Calculated properties

r2SCAN run on MnFe6Ge6 [P6/mmm] finished: avg. on-site spring constant k of Mn = 36 N/m, avg. on-site spring constant k of Fe = 169 N/m, avg. on-site spring constant k of Ge = 130 N/m
r²SCAN+U+rVV10 run on NiCl2·2H2O [C2/m, No. 12] finished: conduction-band effective mass = 2.80 m_e
r²SCAN with HSE06 band edges run on K2Ca6Si4O15 [P2/c], Er on Ca's site, site 4g at 0.49 0.23 0.42, in the growth that favours it most finished: E_f(q = +1, EF = E_VBM) = -3.50 eV, E_f(q = -1, EF = E_VBM) = 8.81 eV
EAM (force field) run on Zr4PdAu [I422, No. 97] finished: lowest zone-centre optic mode frequency (negative when imaginary) = 46.79 cm^-1
r2SCAN run on Y3Ag3Si2Ge [P-62m, No. 189] finished: ΔEf = -0.68 eV per atom
r2SCAN run on Y4Zn2In5 [P2/m, No. 10] finished: modulus of elasticity in shear = 28.2 GPa, Young's modulus E = 73.4 GPa, transverse contraction ratio = 0.30, D_calc = 6.53 g/cc, incompressibility K = 59.0 GPa, universal anisotropy = 3.8
PBEsol run on Ti2CrAg [P4/mmm, No. 123] finished: bulk modulus K = 140 GPa
r²SCAN+rVV10 run on YPoI [Pmmn, No. 59] finished: energy above the convex hull = 10 meV/atom, atomization energy per atom = 4.21 eV per atom, D_calc = 5.99 g/cc, ΔHf (incl. SOC) = -1.386 eV per atom
PBEsol run on Ca2Pd2Zn [C2/m, No. 12] finished: calculated bandgap energy = 0.00 eV
MS1 run on La5PSe4 (1 1 0) [I4/mmm, No. 139], 9.0 Å thin film finished: density of states N(E) averaged over approximately EF ± 0.2 eV = 0.418 states/eV per atom
HSE06 run on Na5UO2(HSO4)(SO4)3·H2O [P-1, No. 2] finished: calculated smallest direct gap = 3.91 eV, calculated Eg^SOC = 3.69 eV, calculated smallest same-k valence-to-conduction gap with SOC = 3.69 eV
HSE06 run on CaF2 [Fm-3m], La on Ca's site next to O on F's site finished: Eb (Fermi level in the middle of the gap, energy cost of separating the pair) = 1.22 eV, Eb (neutral pair from neutral constituents, energy cost of separating the pair) = 5.64 eV
r2SCAN run on NaEuAlH6 [F-43m] finished: highest zero-field quadrupole resonance frequency of the H nuclei = 0.027 MHz
r²SCAN+rVV10 run on La6AgTe5 [C2/m, No. 12] finished: elastic stiffness constant C11 = 92.8 GPa, elastic stiffness constant C12 = 32.8 GPa, elastic stiffness constant C13 = 49.7 GPa, elastic stiffness constant C22 = 92.6 GPa, elastic stiffness constant C23 = 49.0 GPa, elastic stiffness constant C33 = 76.1 GPa
r2SCAN run on 4H-SiC/a-Dy0.8Zr0.2O1.6 interface (remark: a learned potential made the glass) finished: volumetric mass density of the gate dielectric = 7.781 g/cc, gate dielectric optical permittivity ε_opt = 4.017
r2SCAN run on Ce6Mg23Si [Fm-3m, No. 225] finished: modulus of elasticity in shear = 23.6 GPa, Young's modulus E = 58.9 GPa, transverse contraction ratio = 0.25, D_calc = 3.06 g/cc, incompressibility K = 38.9 GPa, universal anisotropy = 0.51